{"compound": "Cs2H(SH)", "space_group": "I4/m, No. 87", "method": "r2SCAN+rVV10", "unit-cell volume [Å³]": 1041, "number of atoms in the cell": 40}
{"compound": "WTi2Al3", "space_group": "Amm2, No. 38", "method": "PET-MAD-S 1.6 (machine-learned potential)", "volume of the conventional unit cell (Z = 2) [Å³]": 188.2}
{"compound": "Sr2AgGa", "space_group": "P4/mmm", "method": "r2SCAN", "conventional cell volume [Å³]": 117.8, "number of formula units Z": 1}
{"compound": "Ba2GeO4", "space_group": "Pnma", "method": "r2SCAN", "cell volume [Å³]": 474.5, "number of atoms in the cell": 28, "volume per atom [Å³]": 16.95}
{"compound": "Fe3GaO6", "space_group": "Pna2_1, No. 33", "method": "r2SCAN+U", "unit-cell volume (Z = 4) [Å³]": 424.0, "volume per atom [Å³]": 10.60}
{"compound": "MgSnF6", "space_group": "C2/m", "method": "PBEsol", "unit-cell volume [Å³]": 233.1, "number of formula units Z": 2}
{"compound": "RbAu2AsS4", "space_group": "I222, No. 23", "method": "PBEsol", "volume of the unit cell [Å³]": 420.0, "number of formula units Z": 2, "volume per atom [Å³]": 26.25}
{"compound": "ZrCoP", "space_group": "P-62m", "method": "PBE", "conventional cell volume [Å³]": 126.5, "number of formula units Z": 3}